compound, space group, theory, result
tetragonal VPd, "P4/mmm, tetragonal", r²SCAN, distance to the convex hull 37 meV atom⁻¹; atomisation energy per atom 4.61 eV per atom; total density of states (TDOS) at E_F 1.09 per eV per atom; γ_bare 5.16 mJ/(mol K²); D_calc 9.02 g/cm^3
tetragonal Ta5Nb4Mo, "P4/mmm, tetragonal", r²SCAN, distance to the convex hull 20 meV atom⁻¹; atomisation energy per atom 7.15 eV per atom; total density of states (TDOS) at E_F 1.25 per eV per atom; γ_bare 29.5 mJ/(mol K²); D_calc 12.84 g/cm^3; formation energy E_f calculated with spin–orbit coupling (SOC) -0.036 eV per atom